First-principles data

r2SCAN+rVV10 gives Ca6AlSb2 [P-62m] a unit cell volume of 281.3 Å³ and a number of atoms in the cell of 9.
PET-MAD-S 1.6 (machine-learned potential) gives Al8C3SiGe2 [Cm] a unit cell volume of 447.7 Å³, a number of formula units Z of 2 and a volume per atom of 15.99 Å³.